Mn2Co [#139] / r2SCAN meta-GGA / color coordinate L*: 78 / a* value: -2 / color parameter b*: -3 / chroma in the CIE L*a*b* colour space: 4
ScNiPt2 [#139] / r2SCAN meta-GGA / color coordinate L*: 79 / a* value: -2 / color parameter b*: 1 / chroma in the CIE L*a*b* colour space: 2